## ZnMnCaP (P4/nmm)
DFT-r2SCAN results
cell volume V (8 atoms): 160.4 Å³

## Tl$_{3}$SeO$_{3}$F$_{3}$ (R3m)
DFT (LDA) results
cell volume V (hexagonal axes, 30 atoms): 476.8 Å³